Computed values

Formula  Symmetry  System  Theory  Remark  Energy relative to the I212121 ordering [meV/atom]
AgPAsN  #5  C2 ordering, 36% unlike pairs  rMS-RPBEl  doubtful: it includes the strain energy of another functional's geometry  46.51